Calculated properties

Formula	Symmetry	System	Method	Remark	Result
Si2TeS2	Cc	-	phonons at Γ and the response to a field (r2SCAN+rVV10)	-	static permittivity, as AMSET was given it 8.5; polar phonon's effective energy 35 meV
β-MoTe2(001) deposited on Os(0001)	-	-	r2SCAN+rVV10	-	work of separation 1.72 J/m²; shortest distance across 2.65 Å; contact potential -0.68 eV
trigonal N7O14Ti15	P-3	-	r²SCAN	-	energy of formation -2.67 eV/atom
rhombohedral F6LaRh	R-3	-	r²SCAN	-	energy above hull 91 meV/atom; cohesive energy 4.90 eV/atom; density 4.77 g/cm³
ZnS0.625Te0.375/Ge on Ge(110)	-	-	HSE06+SOC	this method failed a lab check: barrier for electrons	electron barrier from the first layer into the second -0.151 eV
trigonal BiCsI6Sn	P312	-	r2SCAN+rVV10 shifted to the HSE06 gap	-	refractive index at long wavelengths 2.24; electronic permittivity 5.03; refractive index at 589 nm 2.43; birefringence at long wavelengths 0.016; birefringence at 589 nm 0.040; Abbe number 7.9
Sr5Bi2O2	Ima2	(010) surface	r²SCAN	-	surface energy 0.62 J/m2
monoclinic Cd4GeSe6	Cc	-	r2SCAN+rVV10	-	nearest neighbours (Ge–Se) 2.32 Å; nearest neighbours (Cd–Se) 2.64 Å
tetragonal Fe2Ge2Y	I4/mmm	-	rMS-RPBEl	doubtful: it relaxed to a cell whose proportions differ from the given one's by over 8%	density of states within about 0.4 eV of the Fermi level 0.476 states/eV per atom; spin polarisation near the Fermi level -5.12 %; largest spin moment on one atom 2.574 μB
CuZn2GaTe4	I-42m	-	HSE06	-	calculated least direct gap 1.77 eV
triclinic IS4U	P-1	-	r2SCAN+rVV10	-	states at the Fermi level per eV per atom of its element (U 6d) 0.032; states at the Fermi level per eV per atom of its element (U 5f) 0.64; states at the Fermi level per eV per atom of its element (S 3p) 0.051; states at the Fermi level per eV per atom of its element (I 5p) 0.24
NdSb(100) deposited on rhombohedral MoS2(0001)	-	-	r2SCAN+rVV10	-	shortest distance across 3.16 Å; interface dipole -0.64 eV
tetragonal Ag2MgSe4Si	I-42m	uniaxial [001] strain of +3%, laterally clamped	PBEsol	without LO-TO splitting	top optical phonon 396 cm-1
trigonal Al3Cu2W3	P3m1	-	revTPSS	-	density of states within about 0.2 eV of the Fermi level 0.579 states/eV per atom
MgSiSb2	I-42d	-	r²SCAN	-	calculated least direct gap 1.22 eV
monoclinic Ca4In5Sn2	P2/m	-	r²SCAN	-	energy of formation -0.47 eV/atom
monoclinic calcium tetrafluoroborate	C2/m	-	r2SCAN+rVV10	-	nearest neighbours (B–F) 1.40 Å; nearest neighbours (Ca–F) 2.32 Å
Mg(NH3)2Cl2	C2/m	Li on Mg's site	r2SCAN+rVV10 with HSE06 band edges	The perfect crystal gains by a distortion that a defect or a carrier set off in another calculation, so it is probably unstable at 0 K, and these numbers are for the undistorted form	zero phonon line (electron capture at charge 0) 5.28 eV; relaxation energy (electron capture at charge 0) 1.16 eV; mean phonon energy (electron capture at charge 0) 98 meV; classical barrier to nonradiative capture (electron capture at charge 0) 3.66 eV; emission peak if radiative (electron capture at charge 0) 4.12 eV; emission width at 300 K (electron capture at charge 0) 0.81 eV
rhombohedral C4MoTa2V	R3m	-	HSE06	-	density of states within about 0.2 eV of the Fermi level 0.266 states/eV per atom
monoclinic hafnium oxide	-	fluorine-nitrogen pair (F_O–N_i)	r²SCAN	F_O–N_i can rearrange into a lower defect; N_i can rearrange into a lower defect	binding energy (positive if they attract) (F_O(+1) + N_i(+3) → F_O–N_i(+4)) -0.37 eV; binding energy (positive if they attract) (F_O(+1) + N_i(+2) → F_O–N_i(+3)) -0.20 eV; binding energy (positive if they attract) (F_O(+1) + N_i(+1) → F_O–N_i(+2)) -0.07 eV; binding energy (positive if they attract) (F_O(+1) + N_i(-1) → F_O–N_i(0)) 0.56 eV
rhombohedral C3Ga4	R-3m	-	r²SCAN	-	energy of formation 0.46 eV/atom
(11-20) trigonal ordered Mg0.25Cd0.25Zn0.5Te surface	P3m1	6.6 Å thick	PET-MAD-S 1.6 (machine-learned potential)	-	surface energy 0.31 J/m2
AlN	P63mc	Ni migration by the interstitial mechanism, wurtzite, charge +2, unpaired electrons: 2	r²SCAN	-	migration barrier (within the (0 0 1) plane) 1.84 eV; upper bound on the migration barrier (in all three dimensions) 2.36 eV
tetragonal Ga3La2SnZn4	P-4m2	-	r²SCAN	-	absorption of a small sphere in water (400 to 700 nm) 12 μm²/μm³; absorption of a small sphere in water (700 to 1350 nm) 4.9 μm²/μm³